Computed values

According to r2SCAN, Pb3Ga3TaSi2O14 (space group P321) has a unit cell volume of 309.8 Å³ and a number of formula units Z of 1.

According to HISS+SOC, SnHgS2 (space group P-3m1) has a volume of the unit cell of 108.7 Å³, a number of formula units Z of 1 and a volume per atom of 27.17 Å³.